DFT results

According to r2SCAN+rVV10, SrCaMgP<sub>2</sub> (Cmc2<sub>1</sub>, No. 36) has a spontaneous polarization P<sub>s</sub> of 17.7 μC/cm², an upper-bound estimate of the polarization reversal barrier E<sub>b</sub> of 62.5 meV/atom, a polar double-well depth (upper bound) of 62.5 meV/atom, an upper limit of the intrinsic coercive field of 38.2 MV/cm and an energy difference ΔE (non-polar reference minus polar structure) of 62.5 meV/atom.
According to r2SCAN with HSE06 band edges, a hafnium self-interstitial in Ba<sub>2</sub>HfO<sub>4</sub> (I4/mmm, No. 139) (in the growth environment that most promotes this defect) (remark: further charges may be stable) has a formation energy in the +4 charge state with the Fermi level at the valence band maximum of -8.65 eV and a formation energy in the +1 charge state with the Fermi level at the valence band maximum of 3.92 eV.
At the DFT-r2SCAN level, Y<sub>6</sub>Hf<sub>12</sub>Ga<sub>4</sub>N<sub>9</sub> (P-1, No. 2) shows an E<sub>form</sub> of -1.4 eV/atom.
According to r2SCAN + spin-orbit coupling, holes in CsHgBr<sub>3</sub> (P3<sub>1</sub>21, No. 152) has a peak relaxation-time-normalized power factor at room temperature of 7.5 ×10¹⁰ W/(m K² s), a peak relaxation-time-normalized power factor at 600 K of 8.1 ×10¹⁰ W/(m K² s) and a peak relaxation-time-normalized power factor at 900 K of 7.8 ×10¹⁰ W/(m K² s).